Simulation summary

At the PET-OMAD-S (machine-learned potential) level, MgCd3S2Te2 [Fmm2] shows a volume of the conventional unit cell of 919.2 Å³ and a number of formula units Z of 4. At the MACE-MPA-0 (machine-learned potential) level, ordered Sn0.5Si0.5O2 [#31] shows a volume of the unit cell (12 atoms) of 122.7 Å³. At the r²SCAN+U+rVV10 level, F8Mo9O23 [#1] shows a conventional cell volume of 570.8 Å³, a number of formula units Z of 1 and a volume per atom of 14.27 Å³. At the MACE-MPA-0 (machine-learned potential) level, AsGe3PbSb3Sr2 [#8] shows a unit cell volume (20 atoms) of 601.3 Å³ and a volume per atom of 30.06 Å³.